- rocksalt sodium bromide (space group Fm-3m, No. 225), wavelength: 193, thickness: 2000, diameter: 50, bias: 3, gap: HSE06, bands: semilocal, hole mobility: 20: a photodiode's simulation (drift-diffusion from r²SCAN+rVV10 and HSE06, with an input set by hand) (remark: with an input set by hand) photodetector bandwidth 2.12 GHz, quantum efficiency η at λ = 193 nm 100 %, bandwidth-efficiency product (BEP) 2.12 GHz, saturation photocurrent density 97.9 A/cm²
- sodium zinc orthosilicate (space group Pc, No. 7): a photodiode's simulation (drift-diffusion, with HSE06's gap and AMSET on r²SCAN's bands) photodetector bandwidth 4.09 GHz, bandwidth-efficiency product (BEP) 4.09 GHz, saturation photocurrent density 218.6 A/cm², quantum efficiency η at λ = 193 nm 100 %